Computed values

| Formula | Symmetry | System | Functional | Remark | Result |
|---|---|---|---|---|---|
| Ni(111)/CaWO4(001) (scheelite structure) | - | - | r²SCAN+rVV10 | this method failed a lab check: a work of adhesion's change between two substrates | work of separation 0.86 J/m^2; work of adhesion W_ad (at most 2γ_metal) 0.86 J/m^2; equilibrium contact angle 131 degrees |
| In3Ag8Au | No. 156 | neutral antisite In on the Au sublattice, 48-atom cell | DFT (LDA) | doubtful | D(E) averaged from about 0.4 eV below to about 0.4 eV above E_F 0.258 states/eV per atom |
| Fe8N | No. 139 | - | DFT (r2SCAN) | - | Drude plasma frequency 2.89 eV; r.m.s. Fermi speed 3.18 ×10⁵ m/s; ρ_0 × λ 21.7 ×10⁻¹⁶ Ω m²; minimum plasma energy ħω_p 2.74 eV; highest plasma frequency ω_p in any direction 2.96 eV; product of bulk resistivity and mean free path (ρ_0λ) along the optimal axis 21.5 ×10⁻¹⁶ Ω m² |
| a-Ti0.37La0.36Hf0.27O1.82 | - | - | r²SCAN+rVV10 | a learned potential made the glass | c_v (harmonic, 100 K) 0.161 J/(g K); c_v (harmonic, 150 K) 0.240 J/(g K); c_v (harmonic, 200 K) 0.300 J/(g K); c_v (harmonic, 250 K) 0.343 J/(g K); c_v (harmonic, 300 K) 0.375 J/(g K); c_v (harmonic, 400 K) 0.414 J/(g K) |
| FePdNi | C2/m | - | mBEEF | - | magnetic moment per atom 1.4 μ_B/atom |
| Zn2CuCa2As3 | No. 194 | - | DFT (r2SCAN) | - | √⟨u_c²⟩ of As at 298 K 0.094 Å; rms thermal displacement of As atoms normal to the c axis at 298 K 0.083 Å |
| Sc2HgSeTe3 | No. 1 | - | optPBE-vdW | - | hole effective mass m_h* harmonically averaged over directions 1.668 m_e |
| InP2S6 | No. 146 | - | r²SCAN+rVV10 | - | main component V_zz of the EFG tensor at In -1.76 ×10²¹ V/m²; In quadrupolar asymmetry parameter η_Q 0.00; In quadrupolar coupling constant C_Q (absolute value) 32.8 MHz; maximum indium nuclear quadrupole resonance (NQR) frequency 5.47 MHz |
| SnInNaF6 | No. 149 | +0.5% biaxial strain in the (0001) plane | DFT (r2SCAN) | - | strain-induced change in total energy 0.119 meV/atom; mean in-plane normal stress in the tension-positive convention 0.210 GPa |
| MgCsRbBr3Cl | No. 44 | - | DFT-PBEsol | - | static ε_r 8 |
| TiIn2MgO6 | No. 146 | - | DFT (r2SCAN) | - | electron effective mass m* 0.50 m_e |
| Li8PtO6 | R-3 | holes | r²SCAN with spin–orbit coupling | The holes are so heavy that they may hop rather than move in bands, which the calculation assumes | maximum power factor per unit relaxation time (PF/τ) at 300 K 13 ×10¹⁰ W/(m K² s); maximum power factor per unit relaxation time (PF/τ) at 600 K 10 ×10¹⁰ W/(m K² s); maximum power factor per unit relaxation time (PF/τ) at 900 K 8.0 ×10¹⁰ W/(m K² s) |
| C10H8Cl2CuN2 | No. 15 | - | r²SCAN+rVV10 shifted to the HSE06 gap | - | n_∞ 1.88; high-frequency dielectric constant 3.52; index of refraction at 589 nm 1.94; long-wavelength Δn 0.481; 589 nm birefringence 0.550; V_d 18 |
| InNa6Cl8 | No. 225 | - | DFT (r2SCAN) | - | heat of formation -1.9 eV per atom |
| MnMg6As2 | No. 189 | - | PBEsol+SOC | - | D(E) averaged from about 0.2 eV below to about 0.2 eV above E_F 0.617 states/eV per atom; maximum spin magnetic moment on a single atom 3.398 μ_B; max. abs. orbital moment on a single atom 0.031 μ_B |
| Bi2CoLa | No. 129 | - | DFT-PBEsol | - | ρ_calc 10.19 g/cc; avg. NN distance r_NN 2.915 Å; lattice parameter a 4.523 Å; unit-cell parameter c 9.813 Å; mean radius of the first coordination shell around the bismuth site 3.110 Å |